Calculated properties

WTiO4 (I41md) / PBEsol+DMFT / electronic heat capacity coefficient γ 8.574 mJ/(mol K²)
ScCoC2 (Amm2) / PBEsol+DMFT / electronic heat capacity coefficient γ 4.780 mJ/(mol K²)
Sr2NbO4 (I4/mmm), at 20 GPa / PBEsol+DMFT / electronic heat capacity coefficient γ 10.976 mJ/(mol K²)
Ni4Zn3 (I4/mmm) / PBEsol+DMFT / electronic heat capacity coefficient γ 18.501 mJ/(mol K²)
IrPd (#166) / PBEsol+DMFT / electronic heat capacity coefficient γ 5.840 mJ/(mol K²)
Co₃Ni₂ (#164) / PBEsol+DMFT / electronic heat capacity coefficient γ 65.35 mJ/(mol K²)
BaRh₃Al₂ (#191) / PBEsol+DMFT (remark: doubtful: differences from other cells or methods may come from unequal k-meshes, smearings or other settings) / electronic heat capacity coefficient γ 5.874 mJ/(mol K²)
CaCrMnP₂ (#119), (100) biaxial strain, ε = -3% / PBEsol+DMFT / electronic heat capacity coefficient γ 42.095 mJ/(mol K²)